Computed values

NaMn(SCN)3·3H2O (P-3) by r2SCAN+rVV10 and HSE06 => highest polar LO phonon frequency 3707 1/cm
Mg$_3$P$_2$O$_8$ (Cmce), biaxially strained by -1% in the (001) plane by HSE06 => theoretical E$_g$^dir 7.655 eV
Ag2MgSiS4 (Pc) by r2SCAN+rVV10 => B$_0$ 64 GPa
Pm-3m VRh3(110) on Fm-3m BaF2(111) by r2SCAN+rVV10 with HSE06 band edges (remark: this method failed a lab check: a barrier's change between two metals on one substrate) => electron barrier height 2.63 eV, hole barrier height 6.21 eV
Cs3CeY3Se8 (R-3m) by r2SCAN+rVV10 => zz component of the Cs electric-field-gradient tensor in its principal axis system -12.8 ×10²¹ V/m², asymmetry parameter η of the Cs EFG tensor 0.51, absolute value of eQV_zz/h at the cesium nucleus 1.06 MHz, highest-frequency Cs NQR line 0.222 MHz, zz component of the Ce electric-field-gradient tensor in its principal axis system 5.36 ×10²¹ V/m², asymmetry parameter η of the Ce EFG tensor 0.00
Ni2B (I4/mcm), Ge substituting for Ni, 1 in 16 by r2SCAN => a-axis length 4.972 Å, c lattice constant 4.225 Å, average distance from the impurity site to the 15 nearest atoms 2.491 Å, relative change in mean atomic volume 2.059 %
Zn$_2$FeZr$_6$ (P$\bar{6}$2m), (11$\bar{2}$0) slab, terminated by 2 Zr, with FeZn$_2$ beneath and, on the other side, Zr-terminated, with 2 Zr beneath by r2SCAN => averaged surface energy E$_{surf}$ 1.57 J/m2, half the trace of the mean surface stress tensor (tensile positive) 0.9 N/m
LuNaPoTe (R$\bar{3}$m) by PBEsol => atomic volume 30.9 Å3/atom
ZrCa$_2$Se$_4$ (Pbam) by r2SCAN+rVV10 => average on-site force constant of Ca 74 N/m, average on-site force constant of Zr 126 N/m, average on-site force constant of Se 98 N/m
PtLa$_2$BaO$_5$ (P4/mbm), H$_\text{i}$ defect, optimal growth conditions for forming the defect by r2SCAN with HSE06 band edges => midgap formation energy 1.44 eV
V$_5$Ti (Cmmm), (100) slab, 6.4 Å slab by TM => electronic density of states near the Fermi level (within about 0.2 eV) 1.688 states/eV per atom
Mg2AgGa3 (Pmm2) by r2SCAN => total magnetic moment per atom 0.00 μ_B/atom